DFT results

At the r²SCAN level, SrAg2Si2 (I4/mmm) shows a formation energy of -0.31 eV per atom. According to r2SCAN+rVV10, joegoldsteinite (manganese thiochromite) has a formation energy of -1.11 eV per atom. At the r²SCAN level, Ti2ZnB2 (P-6m2) shows a formation energy of -0.68 eV per atom. According to PBE, LaBiSe3 (Pnma) has a formation energy of -1.18 eV per atom. At the r²SCAN level, Ti3Fe3GeAs2 (P-62m) shows a formation energy of -0.64 eV per atom. According to r2SCAN+rVV10, VPSO7 (P21) has a formation energy of -2.07 eV per atom. According to r²SCAN, CaMgSi2N4 (I-4) has a formation energy of -1.33 eV per atom. When Na2Al2Si2O8 (phase not stated) is measured, the formation enthalpy is -4163.5 kJ/mol (298 K). According to r2SCAN+rVV10, NaAlSiO4 (P1) (no spin) has a formation energy of -2.98 eV per atom. According to r²SCAN, HoNiBi2 (P4/nmm) has a formation energy of -0.48 eV per atom. When Co (Fm-3m) is measured, the formation enthalpy is 0.11 kcal/mol (face-centered cubic, 298 K, relative to hexagonal Co). At the PBE level, fcc cobalt shows a formation energy of 0.02 eV per atom. At the PBEsol level, RuRh (P-3m1) shows a formation energy of -0.01 eV per atom. At the r²SCAN level, V4C3 (C2/c) shows a formation energy of -0.64 eV per atom. At the r2SCAN+rVV10 level, CaAlGe (P-6m2) shows a formation energy of -0.53 eV per atom. According to r²SCAN, LuRuIrSn (F-43m) has a formation energy of -0.62 eV per atom. At the HSE06+D3 level, AgHgGaTe3 (Cc) shows a formation energy of -0.26 eV per atom. At the HSE06 level, ordered In0.5Al0.5S (I-42d) shows a formation energy of -0.83 eV per atom.